Calculated properties

crystal & symmetry & case & method & remark & result \\
\hline
Cr2(PO4)(P2O7) & No. 15 & 300 K & r2SCAN+U & - & frequency below which heat is carried (50%) 65 cm-1; frequency below which heat is carried (90%) 186 cm-1 \\
Dy2Cu(SO4)2(TeO3)2 & No. 2 & 300 K & r2SCAN meta-GGA & - & frequency below which heat is carried (50%) 45 cm-1; frequency below which heat is carried (90%) 194 cm-1 \\
SrAsO3 & No. 1 & - & r2SCAN meta-GGA & signs depend on the cell's orientation & electrons' part of the Pockels coefficient (r41) -0.72 pm/V; electrons' part of the Pockels coefficient (r52) -0.72 pm/V; electrons' part of the Pockels coefficient (r63) -0.75 pm/V; electrons' part of the Pockels coefficient (r32) 0.22 pm/V; electrons' part of the Pockels coefficient (r62) -0.37 pm/V; electrons' part of the Pockels coefficient (r11) -0.08 pm/V \\
LaZnGe & No. 194 & - & r2SCAN meta-GGA & - & unscreened plasma energy of free electrons 1.99 eV; least unscreened plasma energy over polarisations 1.55 eV; lowest plasmon 13.15 eV; sunlight absorbed by an opaque piece 50 %; daylight through a 10 nm film 28 %; width of hyperbolic range 0.00 eV \\
Ti5NbO12 & No. 12 & - & r2SCAN+U & - & mean Bader basin volume (Ti) 7.0 Å³; mean Bader basin volume (Nb) 9.0 Å³; mean Bader basin volume (O) 12.4 Å³ \\
ordered Mg0.5Cd0.5S0.5Se0.5 & No. 160 & - & HSE06 hybrid DFT & - & volume 25.8 Å³/atom \\
AgCuAl2S4 & I-42m & - & r2SCAN+rVV10 & - & lattice thermal conductivity along a at 300 K by the Boltzmann equation in r2SCAN 4.20 W/(m K); lattice thermal conductivity along b at 300 K by the Boltzmann equation in r2SCAN 4.20 W/(m K); lattice thermal conductivity along c at 300 K by the Boltzmann equation in r2SCAN 1.83 W/(m K); free path beyond which half of the heat is carried at 300 K by the Boltzmann equation in r2SCAN 15.7 nm; mean lattice thermal conductivity with one isotope of each element at 300 K by the Boltzmann equation in r2SCAN 3.42 W/(m K); share of the heat-carrying phonons' scattering that is by four-phonon collisions at 300 K by the Boltzmann equation in r2SCAN 18.2 % \\
Sc2Te2Se & No. 9 & +3% shear deformation between [010] and [001] & HSE06 hybrid DFT & without LO-TO splitting & highest zone-center phonon frequency 281 cm-1 \\
Zr4NiAu & No. 124 & - & r2SCAN meta-GGA & - & states at the Fermi level per eV per atom of its element (Zr 4d) 1.02; states at the Fermi level per eV per atom of its element (Ni 3d) 0.33; states at the Fermi level per eV per atom of its element (Au 5d) 0.087 \\
Cs2PbZn2Te4 & C2/m & - & r2SCAN+rVV10 & - & electron density of states mass 0.75 m_e; effective density of conduction states at 300 K 1.6e+19 per cm³; distance to the next conduction band 1.01 eV; hole mass 0.85 m_e; hole density of states mass 2.8 m_e; effective density of valence states at 300 K 1.2e+20 per cm³ \\
Mg2Zn2S3Se & Pm & -1.6% uniaxial strain along [010] & r2SCAN-L & - & energy relative to the unstrained cell 1.560 meV/atom; uniaxial stress, positive in tension -1.107 GPa \\
Ca2IrB & No. 160 & - & rSCAN & - & formation energy -0.43 eV/atom \\